trigonal KIrSe2 in P-3m1
functional: GAM
formation energy per atom: -0.39 eV atom⁻¹

Sc3FeO in Pm-3m, -1.5% biaxial strain in the (111) plane
functional: r2SCAN meta-GGA
lowest zone-center optical phonon frequency (negative if imaginary): 122.8 cm-1

tetragonal Cu2HgO4 in I41/a, vacancy on the copper sublattice
functional: r2SCAN with HSE06 band edges
remark: further charges may be stable
(+/-) CTL above the VBM: 1.43 eV
(+/-) CTL below the CBM: 0.18 eV

(GaxRh1−x)2Se3 (x = 0.75) in Cc, random alloy
functional: r2SCAN meta-GGA
remark: The cell didn't keep the structure that is given, since its atoms moved up to 1.0 Å from their sites, so its values are those of a distorted form
mean Ga–Se bond distance in the given structure: 2.43 angstrom
mean Rh–Se bond distance in the given structure: 2.42 angstrom

tetragonal Ba3SiO5 in I4/mcm, O 1s core level
functional: HSE06 hybrid DFT
binding energy relative to the valence band maximum: 527.26 eV

monoclinic Y4BBr6 in C2/c
functional: r2SCAN+rVV10
plasma frequency: 1.26 eV
r.m.s. Fermi speed: 2.41 ×10⁵ m/s
ρ_0 × λ: 79.9 ×10⁻¹⁶ Ω m²
lowest plasma frequency ω_p: 0.57 eV
largest principal value of ω_p: 1.92 eV
ρ_0λ along the best axis: 37.1 ×10⁻¹⁶ Ω m²

SrNpBr6 in R-3, 237Np Mössbauer spectrum
functional: r2SCAN meta-GGA
isomeric shift of Np referred to NpAl2: -1 mm/s

Cu5SnO4(BO3)2 in P21/c
functional: HSE06 hybrid DFT
computed SOC-corrected band gap: 3.39 eV

Gd2S3-type Y2O3 in Pnma
functional: r2SCAN+D3(BJ)-ATM
computed electronic band gap: 3.30 eV
observed: Y2O3 (Ia-3): band gap = 5.6 eV (approximate)

cubic USn3(111) surface in Pm-3m, film 5.2 angstroms in thickness
functional: DFT (PBEsol)
remark: not the ground state; doubtful
net magnetic moment μ: 0.68 μB per atom

orthorhombic Nb5Sn in Cmmm
functional: r2SCAN meta-GGA
average Bader volume of Nb: 17.7 Å3
average Bader volume of Sn: 22.6 Å3

BaHf0.75Ge0.25O3/PbHfO3 on PbHfO3(001)
functional: a dielectric-dependent hybrid + SOC
remark: this method failed a lab check: barrier for electrons
conduction band offset E_c(PbHfO3) − E_c(BaHf0.75Ge0.25O3): -1.281 eV

monoclinic MnCrSbF6 in C2/c
functional: r2SCAN+U and HSE06
largest ω_LO among the polar modes: 551 cm-1

hexagonal HfNiAs in P-6m2
functional: r2SCAN meta-GGA
Hf 5d orbital occupancy per atom: 3.2
mean energy of the filled hafnium 5d states measured from the Fermi level: -3.00 eV
Ni 3d orbital occupancy per atom: 8.8
mean energy of the filled nickel 3d states measured from the Fermi level: -2.45 eV
As 4s orbital occupancy per atom: 1.5
mean energy of the filled arsenic 4s states measured from the Fermi level: -12.71 eV

monoclinic CaAg2InF8 in P2/m
functional: r2SCAN meta-GGA
electric field gradient V_zz at In: 9.14 ×10²¹ V/m²
EFG asymmetry (In): 0.96
abs(C_Q) for In: 171 MHz
frequency of the uppermost In NQR line: 26.2 MHz

cubic ScAs(100) deposited on rhombohedral MoS2(0001)
functional: r2SCAN+rVV10
shortest distance across the interface: 3.20 angstrom
interface dipole: -0.286 eV